Computed values

With r2SCAN with HSE06 band edges, we obtain for interstitial S in Zn4SeS3 (R3m) an E_ZPL (electron capture, initial charge +1) of 2.53 eV, a Franck-Condon shift dFC for capture of an electron by a center of charge +1 of 0.34 eV, an avg. phonon energy (e⁻ capture at q = +1) of 33 meV, a lower bound on the Huang–Rhys factor S for electron capture in charge state +1 of 10.4, a classical energy barrier to non-radiative electron capture by the defect in charge state +1 of 3.48 eV and a PL peak position for radiative electron capture by the +1 charge state of 2.19 eV.

With r2SCAN, we obtain for RbBiO2 (C2/c) an E_hull of 0.0 meV per atom, an atomisation energy per atom of 3.64 eV atom⁻¹, a crystal density of 6.34 g/cc and a formation energy with SOC of -1.376 eV atom⁻¹.

With r2SCAN, we obtain for the (011) face of orthorhombic CaYCuS₃ (Cmcm) (Cu termination above S, from the bulk band edges) an E_vac − E_VBM of 5.9 eV.

Calculations on monoclinic KCrP₂S₇ (C2) with r2SCAN yield a lattice vibrational free energy at 50 K of 47 meV per atom, a lattice vibrational free energy at 100 K of 43 meV per atom, a lattice vibrational free energy at 200 K of 27 meV per atom, a lattice vibrational free energy at 298 K of 2 meV per atom, a lattice vibrational free energy at 600 K of -114 meV per atom and a lattice vibrational free energy at 1000 K of -326 meV per atom.

With r2SCAN, we obtain for tetragonal KSb₄F₁₃ (I4̄) a Fröhlich α (electrons) of 9.51, a hole Fröhlich coupling constant of 19.3 and a mean LO phonon frequency ωLO of 33 meV.

With HSE06, we obtain for tetragonal LaCu₂Zn₂ (I4/mmm) (biaxial ε∥ = +1%, (110) plane) a calculated E_gap of 0.0 eV.

With r2SCAN, we obtain for monoclinic Hf₄CuSi₄ (C2/m) a shear modulus of 105 GPa, a Young's modulus E of 260 GPa, a Poisson's ratio of 0.23, a crystal density of 10.1 g/cc, a bulk modulus B of 161 GPa and an AU of 0.24.

With r2SCAN, we obtain for the (001) face of tetragonal Mn₅SiB₂ (I4/mcm) (a half layer of Si termination above 2 Mn) a local magnetic moment of the topmost Mn atoms of 3.01 Bohr magnetons.

Calculations on tetragonal Sc₉HfZr₂ (P4/mmm) with r2SCAN (remark: metallic, and in good metals electrons carry most of the heat) yield a bulk/shear modulus ratio of 2.19, a longitudinal speed of sound of 4.78 km s⁻¹, a transverse sound velocity of 2.55 km s⁻¹, a mean sound velocity vm of 2.84 km s⁻¹, a ΘD of 293 K and a minimum lattice contribution to the thermal conductivity of 0.66 W m-1 K-1.

With AM05, we obtain for hexagonal PbTaSe₂ (P6̄m2) a magnetic moment of 0.0 Bohr magnetons per atom.

Calculations on orthorhombic Sc₃ZrAs₄ (Cmmm) with r2SCAN yield a Sc–As nearest-neighbor distance of 2.73 Å and a Zr–As nearest-neighbor distance of 2.73 Å.

Calculations on conduction electrons in triclinic Ba₂PN₃ (P1̄) with HSE06+SOC yield a thermopower S with 1e+18 carriers/cm³ at room temperature of -526 μV/K, a thermopower S with 1e+19 carriers/cm³ at room temperature of -332 μV/K, a thermopower S with 1e+20 carriers/cm³ at room temperature of -160 μV/K and a thermopower S with 1e+21 carriers/cm³ at room temperature of -49 μV/K.